Simulation summary

## Pd₆Au₅Sb (Immm, orthorhombic)
r2SCAN meta-GGA results
compression modulus: 157 GPa